cubic TaNi3S4 (P-43m) | r²SCAN | mean Bader charge (Ni): 0.46 e | mean Bader charge (Ta): 1.74 e | mean Bader charge (S): -0.78 e